Simulation summary

According to HSE06, Pb2ZnTeO6 [Fm-3m] has a magnetic moment of 0.00 μB per formula unit.
According to r2SCAN+rVV10, Sn2SbAsTe2 [P3m1] has a magnetic moment of 0.00 μB per formula unit.
According to r2SCAN+U, monoclinic As2 Ca1 Co1 O7 [No. 14] has a magnetic moment of 0.00 μB per formula unit.
According to PBEsol+SOC, tetragonal Fe3 Zn1 [No. 139] (remark: another spin order may be lower) has a magnetic moment of 6.93 μB per formula unit.
At the r2SCAN+U level, cubic F6 Fr2 K1 Mo1 [No. 225] shows a magnetic moment of 3.0 μB per formula unit.
At the r²SCAN level, tetragonal Fe3 H1 Ni4 [No. 107] shows a magnetic moment of 10.94 μB per formula unit.
According to HSE06+D3, chalcopyrite copper aluminum diselenide [No. 122] has a magnetic moment of 0.00 μB per formula unit.
At the HSE06 level, tetragonal Au4 Ti3 [No. 139] shows a magnetic moment of 0.66 μB per formula unit.